DFT-r2SCAN gives Sc2HfAuN in P4/mmm a partial DOS of Sc 3d states at EF per eV and Sc atom of 0.50, a partial DOS of Hf 5d states at EF per eV and Hf atom of 0.51, a partial DOS of Au 5d states at EF per eV and Au atom of 0.092 and a partial DOS of N 2p states at EF per eV and N atom of 0.016.